Computed values

Within r2SCAN, D022 HfAl3 (I4/mmm) is found to have a unit cell volume (Z = 2) of 136.2 Å³.
Within PET-OMat-S (machine-learned potential), HfSiS (#129) is found to have a unit cell volume (6 atoms) of 100.3 Å³ and a volume per atom of 16.72 Å³.
NaMgBN₂ (#119) was studied in PET-OMat-S (machine-learned potential), where its unit cell volume (10 atoms) equals 151.3 Å³.
Ca₃Cu₂Zn₂P₄ (#164) was studied in HSE06, where its unit cell volume (11 atoms) equals 207.8 Å³ and its volume per atom equals 18.90 Å³.
Within r2SCAN, MgSb₂ (#98) is found to have a unit cell volume (12 atoms) of 375.2 Å³.
ReO3-type uranium trioxide was studied in HSE06, where its unit cell volume equals 69.31 Å³ and its number of atoms in the cell equals 4.
Within PBE, AlAgTe2 (P-421m) is found to have a unit cell volume (Z = 2) of 210.5 Å³.
Within HSE06, WMo₅N₃ (#156) is found to have a unit cell volume of 105.7 Å³, a number of formula units Z of 1 and a volume per atom of 11.74 Å³.
Within r2SCAN, Ba2YAgO5 (P4/mmm) is found to have a unit cell volume of 151.6 Å³, a number of formula units Z of 1 and a volume per atom of 16.84 Å³.
Within r2SCAN, MgIn₂Cl₄ (#12) is found to have a unit cell volume of 386.3 Å³ and a number of formula units Z of 2.
Within HSE06, Ti₅Nb₄Al (#123) (remark: doubtful: it relaxed to a cell whose proportions differ from the given one's by over 8%) is found to have a unit cell volume of 172.5 Å³, a number of formula units Z of 1 and a volume per atom of 17.25 Å³.
Within r2SCAN, TlMgVO₄ (#146) is found to have a unit cell volume (hexagonal axes) of 384.3 Å³ and a number of formula units Z of 3.
Within r2SCAN+rVV10, GeZr₄O₁₀ (#139) is found to have a unit cell volume (30 atoms) of 318.2 Å³.
Within r2SCAN, zincblende aluminum arsenide is found to have a unit cell volume of 183.6 Å³, a number of formula units Z of 4 and a volume per atom of 22.94 Å³.
BaSr₂WO₆ (#146) was studied in PBE0, where its unit cell volume (hexagonal axes, 30 atoms) equals 460.8 Å³.
Within r2SCAN, YScCu₂Sn₂ (#156) is found to have a unit cell volume (6 atoms) of 121.7 Å³.